ZrBr (zirconium(I) bromide) [R-3m]
functional: r2SCAN+D4
unit cell volume (hexagonal axes, Z = 6): 306.4 Å³

PbBiBa2O6 [C2/m]
functional: DFT-PBE
volume of the conventional unit cell (Z = 2): 334.5 Å³

Ti3Al4O12 [R-3]
functional: TM
unit cell volume (hexagonal axes): 537.1 Å³
number of atoms in the cell: 57

YLiSF2 [P4mm]
functional: DFT-r2SCAN
unit cell volume (Z = 1): 77.35 Å³

SbSnPS6 [R3]
functional: MACE-MPA-0 (machine-learned potential)
unit cell volume (hexagonal axes, 27 atoms): 600.0 Å³

Ba3Ti3O8 [P-1]
functional: r2SCAN+U
volume of the unit cell (Z = 1): 198.4 Å³

Bi2Nb7K [P4/nmm]
functional: r2SCAN+rVV10
unit cell volume (20 atoms): 510.6 Å³
volume per atom: 25.53 Å³

TlPbI3 (thallium lead triiodide) [Cmcm]
functional: r2SCAN+rVV10
unit cell volume: 812.2 Å³
number of formula units Z: 4